Ca5YGa6 (Immm) was studied in DFT-r2SCAN, where its energy of formation equals -0.51 eV/atom.

Within SCAN, Ag2Pd3Mg (#164) (remark: doubtful: it includes the strain energy of another functional's geometry) is found to have an energy of formation of -0.32 eV/atom.

Within PET-OMat-S (machine-learned potential), Cu4La2AsP2 (#20) is found to have an energy of formation of -0.69 eV/atom.

BiInTe (#62) was studied in r2SCAN+D4, where its energy of formation equals -0.31 eV/atom.

Within DFT-r2SCAN, Ti9Sn4C6 (P-3m1) is found to have an energy of formation of -0.82 eV/atom.

In11CdHg5Cu12BS30 (#1) was studied in r2SCANh, where its energy of formation equals -0.58 eV/atom.

Within PET-OMAD-S (machine-learned potential), PbCdSSe (#160) is found to have an energy of formation of -0.52 eV/atom.

Within r2SCAN+rVV10, Zn2NiCuSi (#10) is found to have an energy of formation of -0.19 eV/atom.

Sr5P4 (Cmce) was studied in r2SCAN+rVV10, where its energy of formation equals -1.30 eV/atom.

Within optB86b-vdW, scheelite-type VYO4 (#88) is found to have an energy of formation of -3.25 eV/atom.

Bi4Se4I3Cl (#8) was studied in PET-OMat-S+D3(BJ) (machine-learned potential), where its energy of formation equals -0.62 eV/atom.

Within PET-MAD-S 1.6 (machine-learned potential), ordered Sr0.25Ca0.75Te (#65) is found to have an energy of formation of -1.97 eV/atom.

Ac2IF5 (#71) was studied in DFT-r2SCAN, where its energy of formation equals -4.10 eV/atom.

Au2Mo4Ca (#166) was studied in DFT-r2SCAN, where its energy of formation equals -0.26 eV/atom.

ScCu2Ga4 (R-3m) was studied in DFT (LDA) (remark: doubtful: it includes the strain energy of another functional's geometry), where its energy of formation equals -0.30 eV/atom.

Within DFT-HSE06, Nb2TiCN2 (#156) is found to have an energy of formation of -0.99 eV/atom.

MoNb4Se9S (#160) was studied in r2SCAN+rVV10, where its energy of formation equals -0.97 eV/atom.

Within DFT-r2SCAN, Cu6LuO8Br (#225) is found to have an energy of formation of -1.26 eV/atom.

Within DFT-PBEsol, YTiN2 (R-3m) is found to have an energy of formation of -1.79 eV/atom.

GaNi8Sc3 (#160) was studied in DFT-r2SCAN, where its energy of formation equals -0.45 eV/atom.

SnIn2As3 (#44) was studied in r2SCAN+rVV10, where its energy of formation equals -0.18 eV/atom.

ScAgCuSi (F-43m) was studied in DFT-HSE06, where its energy of formation equals -0.19 eV/atom.

Within DFT-r2SCAN, PtPdRhNi (#119) is found to have an energy of formation of -0.01 eV/atom.

Within DFT (LDA), ZrTiCSe (P-6m2) (remark: doubtful: it includes the strain energy of another functional's geometry) is found to have an energy of formation of -1.24 eV/atom.